| Crystal | Space group | Functional | Result |
|---|---|---|---|
| IrAl | Pm | r2SCAN+SOC | volume of the conventional unit cell 113.8 Å³; number of atoms in the cell 8; volume per atom 14.22 Å³ |
| SrRu₂O₆ | P6₃/mcm | PBEsol+U | volume of the conventional unit cell 244.5 Å³; number of formula units Z 2 |
| Sr₂GaSi₃ | Pmm2 | mBEEF | volume of the conventional unit cell 140.1 Å³; number of formula units Z 1 |
| SrPb₄Se₄S | Immm | MACE-MPA-0 (machine-learned potential) | volume of the conventional unit cell (20 atoms) 597.3 Å³ |
| Zr₅RuSb₃ | P6₃/mcm | r2SCAN | volume of the conventional unit cell 383.8 Å³; number of atoms in the cell 18 |
| BaWS4 | I41/a | PBEsol | volume of the conventional unit cell (24 atoms) 659.1 Å³ |
| TaNbSi | Fmmm | r2SCAN | volume of the conventional unit cell (Z = 8) 387.6 Å³; volume per atom 16.15 Å³ |
| W₃Ti₂Si₂C₇ | R3m | r2SCAN | volume of the conventional unit cell (hexagonal axes, Z = 3) 513.7 Å³ |
| PbInSeI | Pmn2₁ | r2SCAN+rVV10 | volume of the conventional unit cell 258.7 Å³; number of atoms in the cell 8 |
| Pd₅Au₂ | C2/m | r2SCAN | volume of the conventional unit cell (14 atoms) 219.5 Å³ |
| Co3Ni2Ga | C2/m | r2SCAN | volume of the conventional unit cell 266.6 Å³; number of formula units Z 4 |
| germanium monophosphide | I4mm | r2SCAN+rVV10 | volume of the conventional unit cell (Z = 6) 213.0 Å³ |
| Tl4Ga4S6TeSe | Cm | PET-OMAD-S (machine-learned potential) | volume of the conventional unit cell 758.3 Å³; number of formula units Z 2 |
| LiCd₂AlS₄ | Pmn2₁ | r2SCAN+rVV10 | volume of the conventional unit cell 355.0 Å³; number of atoms in the cell 16 |
| KAlSi | P4/nmm | r2SCAN | volume of the conventional unit cell 149.4 Å³; number of atoms in the cell 6; volume per atom 24.90 Å³ |
| Er2FeGa8 | P4/mmm | PBE | volume of the conventional unit cell (11 atoms) 198.3 Å³ |
| aluminium trichloride | Cmcm | PBE | volume of the conventional unit cell (48 atoms) 1176 Å³ |
| VPd | P4/mmm | PBEsol | volume of the conventional unit cell 27.24 Å³; number of formula units Z 1; volume per atom 13.62 Å³ |
| TaW₂Ti | Imm2 | r2SCAN | volume of the conventional unit cell (Z = 2) 131.8 Å³ |
| SrPt₄Ga₂ | P4₂/mnm | PBEsol | volume of the conventional unit cell (Z = 2) 243.6 Å³ |
| Hf₂Zr₂NbC₄N | P6₃/mmc | r2SCAN | volume of the conventional unit cell (Z = 2) 245.0 Å³ |
| Ti5Pd | P4/mmm | r2SCAN | volume of the conventional unit cell 100.2 Å³; number of atoms in the cell 6 |
| Mg₃As₂I₁₂ | P3̄ | HSE06 | volume of the conventional unit cell (Z = 1) 720.8 Å³ |
| lithium iron arsenide | Pnma | PBE | volume of the conventional unit cell (Z = 4) 172.8 Å³; volume per atom 14.40 Å³ |